DFT results

We ran r²SCAN on LuV$_2$Al$_{20}$ (Fd$\bar{3}$m) and found that its per-atom electron population of the occupied Lu(5d) states is 2.5, its E$_F$-referenced center of mass of the occupied Lu 5d partial DOS is -3.21 eV, its per-atom electron population of the occupied Lu(4f) states is 14, its E$_F$-referenced center of mass of the occupied Lu 4f partial DOS is -5.50 eV, its per-atom electron population of the occupied V(3d) states is 4.4 and its E$_F$-referenced center of mass of the occupied V 3d partial DOS is -2.14 eV.